* tetragonal Sc₂TeO₆ in P4₂/mnm, tetragonal, Sc self-interstitial, optimal growth conditions for forming the defect: r2SCAN with HSE06 band edges formation energy with the Fermi level at midgap 4.27 eV
* Hf2NbTe in P4/mmm: DFT (r2SCAN) average QTAIM charge of Hf 0.79 e, average QTAIM charge of Nb -0.34 e, average QTAIM charge of Te -1.24 e
* orthorhombic C₄H₇ClN₂Na₂O₄S in Imma, orthorhombic, C vacancy defect, 8h site at (0, 0.18, 0.28): r2SCAN+rVV10 with HSE06 band edges number of singly occupied orbitals in the +1 charge state 1, number of singly occupied orbitals in the 0 charge state 0.00, number of singly occupied orbitals in the -1 charge state 1, number of singly occupied orbitals in the -2 charge state 0.00
* monoclinic IrAsP in P2₁/c, monoclinic: DFT (r2SCAN) P 3p orbital occupancy per atom 3.4, occupied P 3p band center relative to the valence band maximum -4.26 eV